Q: What does r²SCAN + SOC give for electrons in BaZn(BO3)F in P-6?
A: The 900 K Seebeck coefficient when doped to 1e+18 carriers per cubic centimeter is -549 μV/K, the 900 K Seebeck coefficient when doped to 1e+19 carriers per cubic centimeter is -352 μV/K and the 900 K Seebeck coefficient when doped to 1e+20 carriers per cubic centimeter is -168 μV/K.

Q: What does r²SCAN + SOC give for holes in strontium hydride iodide (SrHI) in P4/nmm?
A: The 900 K Seebeck coefficient when doped to 1e+18 carriers per cubic centimeter is 623 μV/K, the 900 K Seebeck coefficient when doped to 1e+19 carriers per cubic centimeter is 426 μV/K, the 900 K Seebeck coefficient when doped to 1e+20 carriers per cubic centimeter is 237 μV/K and the 900 K Seebeck coefficient when doped to 1e+21 carriers per cubic centimeter is 100 μV/K.